Computed values

compound	space group	case	theory	result
Al3 Ir1 Y10	No. 194	-	DFT (r2SCAN)	energy above the convex hull 8 meV per atom; atomization energy per atom 4.62 eV per atom; total DOS at the Fermi energy 0.90 per eV per atom; bare electronic specific heat coefficient γ 29.7 mJ/(mol K²); density ρ 4.98 g/cm³; formation enthalpy with spin-orbit coupling -0.395 eV per atom
Co2 Ni1 Pd2(112̄0) surface	No. 160	3.9 Å thick layer	PBEsol+DMFT	Sommerfeld coefficient γ 168.20 mJ/(mol K²)
Mg6Cu16Si7	Fm-3m	-	r2SCAN, quasi-harmonic to first order, at constant pressure, with the electrons' part, if any	heat capacity at constant pressure at 300 K (r2SCAN) 690 J/(mol K)
Al2 Ga1 Sb3	No. 44	-	DFT (r2SCAN)	lowest optical-branch frequency at the BZ center (negative for an imaginary mode) 61.60 1/cm; orientation-averaged linear thermal expansion coefficient αL(300 K) 5.312 ppm/K; heat-capacity-weighted average of the mode Grüneisen parameters at 300 K 0.673; isobaric heat capacity at 300 K 138.78 J/(mol K); entropy at 298.15 K 204.54 J/(mol K)